DFT results

* KNbO3 (Amm2), electrons: HSE06 + spin-orbit coupling thermopower at room temperature for a doping level of 1e+18 cm⁻³ -426 uV/K, thermopower at room temperature for a doping level of 1e+19 cm⁻³ -236 uV/K, thermopower at room temperature for a doping level of 1e+20 cm⁻³ -93 uV/K, thermopower at room temperature for a doping level of 1e+21 cm⁻³ -61 uV/K
* ordered In0.5Al0.5N (Pmc2_1, #26): Boltzmann equation in r2SCAN off-diagonal share of the lattice thermal conductivity at room temperature from r2SCAN Boltzmann transport 0.00 %, ratio of κ_L in the most conductive direction to that in the least conductive at room temperature (Boltzmann transport, r²SCAN) 1.56, smallest principal value of the lattice thermal conductivity tensor at room temperature calculated with the r²SCAN functional 62.6 W/m-K, mean ratio of phonon line width to phonon frequency at room temperature (DFT-BTE, r2SCAN) 0.40 %, average lattice thermal conductivity at room temperature from the Boltzmann transport equation with r2SCAN 75.29 W/m-K
* GeSb4S7 (P2_1/m, #11), Ge-site Ni (Ni_Ge): r2SCAN+rVV10 with HSE06 band edges (remark: further charges may be stable) ZPL energy for hole capture by the -1 charge state 1.02 eV, relaxation energy for hole capture in charge state -1 0.83 eV, average phonon energy ⟨ħω⟩ for hole trapping at a defect of charge -1 13 meV, lower bound on the electron–phonon coupling strength (Huang–Rhys S) for hole capture at defect charge -1 63.9, crossing-point barrier for nonradiative multiphonon hole capture by the center in charge state -1 0.01 eV
* Co8Fe (I4/mmm, #139): DFT (r2SCAN) average atomic basin volume of iron from Bader analysis 10.7 Å3, average atomic basin volume of cobalt from Bader analysis 11.0 Å3
* Au2Hf (I4/mmm, #139): BEEF-vdW DOS within ~0.2 eV of E_F 0.556 states/eV per atom, mean magnitude of the group velocity on the Fermi surface 2.914 10⁵ m/s
* Zr4SiC2 (Cmcm, #63): DFT (r2SCAN) reflectivity at 450 nm 44 %, reflectivity at 550 nm 45 %, reflectivity at 633 nm 43 %, reflectivity at 650 nm 43 %
* tetragonal TaO2(100) grown on trigonal AgScSe2(10-10): r2SCAN+rVV10 closest atomic contact across the interface 1.96 Å, interface dipole potential step ΔV -0.0798 eV
* Al (P4_132, #213): DFT (r2SCAN) theoretical electronic band gap 0.00 eV [measured: Al (phase not stated): band gap = 0 eV (a metal, no gap)]
* MgCd3Te4 (P-43m): r2SCAN + spin-orbit coupling 900 K thermoelectric power (TEP) without doping -509 uV/K
* Ca2Rh5B4 (Fmmm): DFT (r2SCAN) thermal pressure coefficient along the a axis at room temperature 4.7 MPa/K, temperature derivative of thermal pressure in the b direction at room temperature 3.5 MPa/K, temperature derivative of thermal pressure in the c direction at room temperature 4.3 MPa/K
* BeZnSi2As4 (I-4), Zn vacancy: r2SCAN with HSE06 band edges (remark: further charges may be stable) 0–0 transition energy for electron capture starting from charge state +2 1.48 eV, Franck–Condon shift for electron capture at charge +2 0.20 eV, ⟨ħω⟩ (e⁻ capture, initial q = +2) 31 meV, lower-bound estimate of the Huang–Rhys parameter S for electron trapping in charge state +2 6.5, classical barrier for nonradiative electron capture in the +2 charge state 2.04 eV, photoluminescence peak energy for radiative recombination of a conduction-band electron with the defect in charge state +2 1.28 eV
* Mo2V4O13 (P1, #1): hybrid DFT (HSE06) theoretical electronic band gap 1.31 eV
* Ga10PtSr3O20 (C2/m, #12): DFT (r2SCAN) formation energy relative to the convex hull 0.0 meV per atom, E_coh 5.04 eV atom⁻¹, mass per unit volume 5.55 g/cm^3, spin-orbit-corrected formation energy per atom -2.208 eV atom⁻¹
* Al deposited on GaP(100): DFT (r2SCAN) energy per unit interface area 0.34 J m⁻²
* Fe9LaGe4 (I4/mcm, #140): DFT (r2SCAN) electric field gradient (EFG) V_zz at lanthanum nuclei -4.31 ×10²¹ V/m², electric field gradient asymmetry η at the lanthanum nucleus 0.00, absolute value of eQV_zz/h at the lanthanum nucleus 21.5 MHz, position of the highest-frequency peak in the lanthanum NQR spectrum 4.61 MHz, electric field gradient (EFG) V_zz at germanium nuclei -6.01 ×10²¹ V/m², electric field gradient asymmetry η at the germanium nucleus 0.95
* InSc5YN7 (R3m, #160), neutral Y-on-Sc antisite defect (Y_Sc) (site 2 of 5), cell size N_atoms = 42: HLE17 theoretical max. energy gap near E_F 0.767 eV, theoretical HOMO-LUMO energy gap ΔE_HL 0.767 eV
* Ag4PdCu (C2/m, #12): DFT (r2SCAN) ΔH_f 0.01 eV atom⁻¹
* Ga6Mg (P4/nbm, #125): DFT (r2SCAN) minimum Ga–Ga interatomic distance 2.45 Å, shortest Mg–Ga distance 2.92 Å
* MnRb4S4 (P4_2/nmc, #137): r2SCAN+rVV10 average volume per atom 31.4 Å³ per atom
* MgAg6Ga (P4/mmm): DFT (r2SCAN) elastic modulus c11 141 GPa, elastic modulus c12 51.4 GPa, elastic modulus c13 87.4 GPa, elastic modulus c33 112 GPa, elastic modulus c44 47.1 GPa, elastic modulus c66 11.1 GPa
* FeScBa2O6 (P4/mmm, #123), P4/mmm chemical order, 67% hetero-pairs: DFT (PBEsol) (remark: doubtful) DOS within ~0.4 eV of E_F 0.411 states/eV per atom, spin polarization near E_F -8.12 %
* SrMg3C4O12 (R32, #155): DFT (r2SCAN) static dielectric constant 9.6
* Ru2HfSi (Fm-3m), Ru vacancy, in the growth that favours it most: r2SCAN with HSE06 band edges (remark: further charges may be stable) formation energy at the VBM for charge state -2 0.92 eV
* amorphous HfxSi1−xO2 (x = 0.8)/ML WSe2: dielectric-dependent PBE0 (remark: a learned potential made the glass; this method failed its lab check) theoretical insulator bandgap E_g 6.599 eV
* GaAu8Sb2 (C2/m, #12): DFT (r2SCAN) electric field gradient (EFG) V_zz at gallium nuclei 14.8 ×10²¹ V/m², electric field gradient asymmetry η at the gallium nucleus 0.01, absolute value of eQV_zz/h at the gallium nucleus 61.2 MHz, position of the highest-frequency peak in the gallium NQR spectrum 30.6 MHz, electric field gradient (EFG) V_zz at antimony nuclei -9.08 ×10²¹ V/m², electric field gradient asymmetry η at the antimony nucleus 0.00
* Zr2CO (C2/c, #15): DFT (r2SCAN) ρ(300 K) for 8 nm × 8 nm wire (r2SCAN, SOC-corrected where applicable) 26.8 μΩ·cm, Drude momentum relaxation time of electrons at room temperature in r2SCAN, with any spin-orbit coupling correction included 8.1 fs, phonon contribution to the resistivity at 77 K from Ziman's formula with the r2SCAN functional and any spin-orbit coupling (SOC) correction 2.06 μΩ·cm, Drude plasma frequency from r2SCAN, SOC-corrected where applicable 4.98 eV, temperature coefficient of the phonon-limited resistivity at room temperature (r2SCAN, with any spin-orbit correction) 0.429 % per K, ρ_max/ρ_min over directions (r2SCAN, SOC-corrected where applicable) 3.34
* Y(0001) on BaF2(110) (fluorite structure): r2SCAN+rVV10 (remark: this method failed a lab check: a work of adhesion's change between two substrates) ideal work of separation 0.78 J m⁻², W_ad (capped at 2γ_metal) 0.78 J m⁻², Young contact angle θ_Y 111 degrees
* Nb4RhPt3 (C2/m): DFT (r2SCAN) interband imaginary permittivity ε″ at 3 eV 16, interband imaginary permittivity ε″ at 5 eV 14
* NpFrF6 (P-1, #2): r2SCAN+U theoretical direct gap E_g^dir 2.06 eV, theoretical fundamental gap including spin–orbit effects 1.73 eV
* ZrCoF6 (R-3m, #166): r2SCAN+U shifted to the HSE06 gap index of refraction at 589 nm for light polarized perpendicular to the c-axis 1.47, c-axis refractive index at 589 nm 1.46
* CdYbK2As2 (P-4m2, #115): r2SCAN+rVV10 electric field gradient (EFG) V_zz at arsenic nuclei -16.5 ×10²¹ V/m², electric field gradient asymmetry η at the arsenic nucleus 0.82, absolute value of eQV_zz/h at the arsenic nucleus 124 MHz, position of the highest-frequency peak in the arsenic NQR spectrum 68.6 MHz
* Mn2CuTe4 (Fd-3m, #227): r2SCAN+rVV10 shortest Cu–Te distance 2.53 Å, shortest Mn–Te distance 2.75 Å